First-principles data

Within r2SCAN+rVV10, Os(0001)/Ti-terminated PbTiO₃(100) (remark: this method failed a lab check: a work of adhesion's change between two substrates) is found to have a work of interfacial separation per unit area of 1.92 J m⁻², a min(W_sep, 2γ_metal) of 1.92 J m⁻² and a Young–Dupré contact angle of 118 degrees.
Sn(100) on Ti-ended Ti2AlC(0001) (211 MAX structure) was studied in r2SCAN+rVV10 (remark: this method failed its lab check), where its work of interfacial separation per unit area equals 3.35 J m⁻², its min(W_sep, 2γ_metal) equals 1.19 J m⁻² and its Young–Dupré contact angle equals 0 degrees.
Within r2SCAN+rVV10, CoAl(110)/Ta₂C(011̄1) is found to have a work of interfacial separation per unit area of 3.57 J m⁻², a min(W_sep, 2γ_metal) of 3.57 J m⁻², a Young–Dupré contact angle of 70 degrees and an interlayer distance at the interface of 2.18 Å.
a cubic LaPb₃(111)/trigonal BaZnO₂(101̄0) stack was studied in r2SCAN+rVV10 (remark: this method failed a lab check: work of separation), where its interface separation energy equals 1.31 J m⁻².
Within r2SCAN+rVV10, a CsCl-type TmTl(111)/trigonal Pr₂O₂Se(0001) stack (remark: this method failed a lab check: work of separation) is found to have an interface separation energy of 1.37 J m⁻².
a zinc-blende AlSb(110)/antiperovskite Sr₃BiN(110) stack was studied in r2SCAN+rVV10, where its interface separation energy equals 0.762 J m⁻², its smallest cross-interface atomic separation equals 2.08 Å and its interfacial dipole energy equals 2.62 eV.
a chalcopyrite AgGaTe₂(103)/hexagonal MoS₂(0001) stack was studied in r2SCAN+rVV10, where its interface separation energy equals 0.246 J m⁻², its smallest cross-interface atomic separation equals 2.65 Å and its interfacial dipole energy equals 0.162 eV.
an orthorhombic YSi(111)/monoclinic NbSb₂(201̄) stack was studied in r2SCAN+rVV10, where its interface separation energy equals 1.67 J m⁻², its smallest cross-interface atomic separation equals 2.53 Å and its V_CPD equals -1.18 eV.
Within r2SCAN+rVV10, Pnma Co2Si(101) on Pnma Ir3Si4(100) is found to have an interface separation energy of 4.17 J m⁻², a smallest cross-interface atomic separation of 2.11 Å and a V_CPD of 0.421 eV.
Within r2SCAN+rVV10, a rhombohedral Bi₂Se₃(0001)/cubic Rb₂SnCl₆(111) stack is found to have an interface separation energy of 0.219 J m⁻², a smallest cross-interface atomic separation of 3.45 Å and an interfacial dipole energy of 0.213 eV.
K(110)/NbC(001) was studied in r2SCAN+rVV10, where its work of interfacial separation per unit area equals 0.670 J m⁻², its min(W_sep, 2γ_metal) equals 0.265 J m⁻², its Young–Dupré contact angle equals 0 degrees and its interlayer distance at the interface equals 2.91 Å.
Fd-3m Bi2Ir2O7(100) on P4/nmm SnO(001) was studied in r2SCAN+rVV10 (remark: this method failed a lab check: work of separation), where its interface separation energy equals 0.433 J m⁻².
a C15 PrMg₂(110)/monoclinic CuAl(112̄) stack was studied in r2SCAN+rVV10, where its interface separation energy equals 2.66 J m⁻², its smallest cross-interface atomic separation equals 2.58 Å and its V_CPD equals -0.69 eV.
a monoclinic Ni₃Sn₄(201̄)/hexagonal Yb₃Si₅(101̄0) stack was studied in r2SCAN+rVV10, where its interface separation energy equals 2.28 J m⁻² and its smallest cross-interface atomic separation equals 2.24 Å.
a hexagonal Ru(101̄0)/tetragonal ZnCN₂(110) stack, fit 2 was studied in r2SCAN+rVV10 (remark: this method failed a lab check: work of separation), where its interface separation energy equals 1.40 J m⁻².
Within r2SCAN+rVV10, P63/mmc PdTe(10-10) on I4/mcm CuAl2(110) is found to have an interface separation energy of 1.68 J m⁻², a smallest cross-interface atomic separation of 2.41 Å and a V_CPD of 0.45 eV.
a stannite Cu₂CdSnTe₄(101)/tetragonal ZrO₂(101) stack was studied in r2SCAN+rVV10, where its interface separation energy equals 0.66 J m⁻², its smallest cross-interface atomic separation equals 1.97 Å and its interfacial dipole energy equals 0.94 eV.
Within r2SCAN+rVV10, a cubic SiGe(110)/β-ZrMo₂O₈(001) stack is found to have an interface separation energy of 1.19 J m⁻², a smallest cross-interface atomic separation of 1.65 Å and an interfacial dipole energy of -0.854 eV.
a tetragonal Mn₂Au(110)/fcc Ni(111) stack was studied in r2SCAN+rVV10, where its interface separation energy equals 3.53 J m⁻², its smallest cross-interface atomic separation equals 2.35 Å and its V_CPD equals -0.447 eV.
Within r2SCAN+rVV10, a defect chalcopyrite ZnIn₂Se₄(100)/orthorhombic SrZrO₃(010) stack, fit 2 is found to have an interface separation energy of 0.329 J m⁻², a smallest cross-interface atomic separation of 2.58 Å and an interfacial dipole energy of 0.167 eV.
Within r2SCAN+rVV10, P-6m2 TaN(10-11) on Pnma TiB(101) is found to have an interface separation energy of 6.15 J m⁻², a smallest cross-interface atomic separation of 2.02 Å and a V_CPD of -0.0768 eV.
a rhombohedral Bi(011̄2)/tetragonal Nb₃Si(100) stack was studied in r2SCAN+rVV10, where its interface separation energy equals 2.16 J m⁻², its smallest cross-interface atomic separation equals 2.80 Å and its V_CPD equals 0.45 eV.
Within r2SCAN+rVV10, a monoclinic V₂Se₉(110)/orthorhombic BaTiO₃(100) stack is found to have an interface separation energy of 0.37 J m⁻², a smallest cross-interface atomic separation of 2.64 Å and an interfacial dipole energy of -0.39 eV.
a cubic MgAu(110)/hexagonal WSe₂(0001) stack was studied in r2SCAN+rVV10 (remark: this method failed a lab check: work of separation), where its interface separation energy equals 0.536 J m⁻².
Within r2SCAN+rVV10, a hexagonal Tc(101̄0)/M-LiTa₃O₈(010) stack (remark: this method failed a lab check: work of separation) is found to have an interface separation energy of 1.96 J m⁻².
Within r2SCAN+rVV10, I-42d SiO2(001) on P-4m2 InGaSb2(100) [zincblende (110)] is found to have an interface separation energy of 0.45 J m⁻², a smallest cross-interface atomic separation of 1.81 Å and an interfacial dipole energy of 0.68 eV.
Within r2SCAN+rVV10, P63mc ZnS(10-10) [4H polytype] on I4/mcm SrS2(100) is found to have an interface separation energy of 0.72 J m⁻², a smallest cross-interface atomic separation of 2.29 Å and an interfacial dipole energy of 0.53 eV.
Within r2SCAN+rVV10, Pa-3 SrN2O6(100) on Pm-3m SrTiO3(100) is found to have an interface separation energy of 0.610 J m⁻², a smallest cross-interface atomic separation of 2.11 Å and an interfacial dipole energy of 1.14 eV.
Within r2SCAN+rVV10, Re(0001)/AlN(101̄0) (remark: this method failed its lab check) is found to have a work of interfacial separation per unit area of 2.68 J m⁻², a min(W_sep, 2γ_metal) of 2.68 J m⁻² and a Young–Dupré contact angle of 100 degrees.
Within r2SCAN+rVV10, a cubic CaSe(100)/orthorhombic Ag₂SO₄(001) stack is found to have an interface separation energy of 0.97 J m⁻², a smallest cross-interface atomic separation of 2.28 Å and an interfacial dipole energy of -1.40 eV.
Within r2SCAN+rVV10, Os(0001)/MgF₂(110) (remark: this method failed a lab check: a work of adhesion's change between two substrates) is found to have a work of interfacial separation per unit area of 0.68 J m⁻², a min(W_sep, 2γ_metal) of 0.68 J m⁻² and a Young–Dupré contact angle of 144 degrees.
an α2-Ti₃Al(101̄0)/B2 HoRh(110) stack was studied in r2SCAN+rVV10, where its interface separation energy equals 3.72 J m⁻², its smallest cross-interface atomic separation equals 2.37 Å and its V_CPD equals -0.218 eV.